Simulation summary

| compound | space group | case | theory | remark | result |
|---|---|---|---|---|---|
| hexagonal Sc4SnC2Bi | P-6m2 | - | r²SCAN | - | unscreened plasma energy of free electrons 4.43 eV; least unscreened plasma energy over polarisations 1.06 eV; lowest plasmon 13.91 eV; sunlight absorbed by an opaque piece 46 %; width of hyperbolic range 0.19 eV |
| rhombohedral CsVCl6 | R-3 | - | PET-OMAD-S (machine-learned potential) | - | energy of formation -1.3 eV per atom |
| monoclinic Ag2CdSiTeSe3 | Cm | nickel replacing cadmium (Ni_Cd), in the growth that favours it most | r²SCAN+rVV10 with HSE06 band edges | - | formation energy with Fermi level at valence band top (charge +1) 0.94 eV; formation energy with Fermi level at valence band top (charge 0) 0.71 eV; formation energy with Fermi level at valence band top (charge -1) 1.52 eV; formation energy with Fermi level at valence band top (charge -2) 3.52 eV |
| CsSnBr3 | P4/mbm | - | r²SCAN+rVV10 | - | distance to the next valence band 1.89 eV |
| monoclinic V5Mo2 | C2/m | (001) surface, terminated by half a plane of V, with V and Mo beneath | r²SCAN | - | work function 3.9 eV |
| BaGaIO6 | P312 | - | r²SCAN shifted to the HSE06 gap | - | refractive index at 589 nm (across c) 1.82; refractive index at 589 nm (along c) 1.80 |
| alpha-ZnP2O6 | C2/c | vacant oxygen site (Va_O), site 8f at 0.15 0.49 0.46, in the growth that favours it most | r²SCAN with HSE06 band edges | further charges may be stable | formation energy with Fermi level at valence band top (charge +2) -4.40 eV; formation energy with Fermi level at valence band top (charge 0) 1.67 eV; formation energy with Fermi level at valence band top (charge -1) 7.16 eV; formation energy with Fermi level at valence band top (charge -2) 12.96 eV |
| monoclinic CsLaCuCl5 | C2/c | - | HSE | - | calculated band gap 3.9 eV |
| Sc3PO2 | C2/c | - | MACE-MPA-0 (machine-learned potential) | - | shear modulus (Hill average) 81.78 GPa; Young's modulus (Hill average) 204.6 GPa; Poisson's ratio (Hill average) 0.251; longitudinal speed of sound in a polycrystal 7.733 km/s; transverse speed of sound in a polycrystal 4.460 km/s; elastic Debye temperature 622.0 K |
| rhombohedral Ba2NiPd | R3m | - | r²SCAN+rVV10 | - | quadrupole coupling size (Pd) 101 MHz; highest NQR line (Pd) 30.3 MHz |
| orthorhombic La2Si2I | Imma | - | r²SCAN+rVV10 | - | states at the Fermi level per eV per atom of its element (La 5d) 0.37; states at the Fermi level per eV per atom of its element (La 4f) 0.087; states at the Fermi level per eV per atom of its element (Si 3p) 0.13; states at the Fermi level per eV per atom of its element (I 5p) 0.024 |
| Sc3AgGa | Cmcm | - | r²SCAN | - | plasma frequency 2.44 eV; rms Fermi velocity 2.70 ×10⁵ m/s; resistivity times mean free path 26.1 ×10⁻¹⁶ Ω m²; lowest plasma frequency 1.86 eV; highest plasma frequency 2.73 eV; resistivity times mean free path along best axis 22.7 ×10⁻¹⁶ Ω m² |
| rhombohedral Sc4Au3Ge | R-3m | - | r²SCAN | - | lattice constant a 4.753 Å; lattice constant c 23.71 Å |
| cubic YPb3 | Pm-3m | - | r²SCAN | - | density 10.28 g/cm³; energy above competing phases 17 meV/atom; cohesive energy 3.51 eV/atom; states at Fermi level 0.66 per eV per atom |
| orthorhombic YScS | Pmmn | - | r²SCAN | - | field gradient Vzz (Y) -3.24 ×10²¹ V/m²; field gradient's asymmetry (Y) 0.73; field gradient Vzz (Sc) 0.82 ×10²¹ V/m²; field gradient's asymmetry (Sc) 0.03; quadrupole coupling size (Sc) 4.35 MHz; highest NQR line (Sc) 0.931 MHz |
| cubic AgFeCr4Se8 | F-43m | - | r²SCAN | - | mean spins with what they induce (Fe) 4.44 μB; mean spins with what they induce (Cr) 2.86 μB |